r²SCAN+rVV10 predicts that RuSiO6 in #8 (remark: the magnetic order is undecided) has a magnetic moment per formula unit of 0.50 μB. TM predicts that MnAu5Al in #123 has a magnetic moment of 0.00 μB per formula unit. r²SCAN+U gives RbRa2Fe2F9 in #1 a magnetic moment of 0.00 μB per formula unit. r2SCAN meta-GGA predicts that Mn4Ir2Si in #47 has a total magnetization of 0.00 μB per formula unit. r²SCAN+rVV10 gives NiSnSb2S6 in #12 a net moment per formula unit of 0.00 μB. r2SCAN meta-GGA gives Ca3Au2C16 in P6/mmm a total magnetic moment per formula unit of 0.00 μB. HSE06 hybrid DFT predicts that K10Mg4Ge4S17 in P-4b2 has a net magnetic moment per f.u. of 0.00 Bohr magnetons. r2SCAN meta-GGA predicts that Ni3Sb4O6F6 in #217 has a total spin moment of 0.00 μB/formula unit. r2SCAN meta-GGA predicts that HgCo5O8 in #216 (remark: another spin order may be lower) has a total magnetic moment of 3.00 μB/formula unit. HSE06 hybrid DFT predicts that SrB4O7 in #31 has a total magnetization of 0.00 μB per formula unit. DFT (PBEsol) predicts that Na2ZrGe2O7 in #15 has a net moment of 0.00 μB/formula unit. r²SCAN+rVV10 predicts that Tl4ZrO4 in #84 has a magnetic moment per formula unit of 0.00 μB. r²SCANh predicts that RhAs2 in #14 has a total spin moment of 0.00 μB per formula unit. HSE06 hybrid DFT gives spinel CdCr2Se4 in #227 a net magnetic moment of 6.00 μB per formula unit. r2SCAN meta-GGA predicts that Ti2Pd2In in #127 (remark: the magnetic order is undecided) has a magnetic moment per formula unit of 0.1 μB. r2SCAN meta-GGA predicts that CrCd3 in #221 (remark: not the ground state) has a total spin moment of 4.09 μB per formula unit. r2SCAN meta-GGA predicts that NbBe4Si in #187 has a net magnetic moment of 0.00 μB per formula unit. r2SCAN meta-GGA gives NiV2O4 in #74 a magnetic moment of 2.00 μB/formula unit. r²SCAN+rVV10 predicts that Cs2TlHgBr2Cl4 in #139 has a net moment per formula unit of 0.00 μB. optB86b-vdW gives LaBi2Te4I in #186 a magnetic moment per formula unit of 0.00 μB. r2SCAN meta-GGA gives ThRh2B2C in #139 a magnetic moment of 0.00 μB per formula unit. WC predicts that Ni4InBi in #216 has a total magnetic moment of 0.00 μB/formula unit. HSE06+D3 predicts that CuGa2AsTe2 in #119 has a net magnetic moment of 0.00 μB/formula unit. r2SCAN meta-GGA gives Sr8Bi4H2O in #139 a total spin moment of 0.00 μB/formula unit. DFT (PBE) predicts that Co3NiSb2As6 in #10 has a magnetic moment of 0.00 μB/formula unit. r2SCAN meta-GGA gives BaGa2PH2 in #8 a total magnetic moment of 0.00 μB per formula unit. r2SCAN meta-GGA gives Lu3Os2Ga9 in Immm a total magnetic moment of 0.00 μB per formula unit. r2SCAN meta-GGA predicts that BaPtGe in #198 has a total magnetic moment of 0.00 μB/formula unit. r²SCAN+rVV10 predicts that BaHgSe in #129 has a net magnetic moment per f.u. of 0.00 Bohr magnetons. r²SCAN+U predicts that Sr3Fe2O4Cl2 in #139 has a net magnetic moment of 0.00 μB per formula unit. r2SCAN meta-GGA predicts that Nb4NiSi in #124 has a total magnetic moment of 0.00 μB/formula unit. rSCAN gives VF3 in #167 a total spin moment per formula unit of 2.0 μB.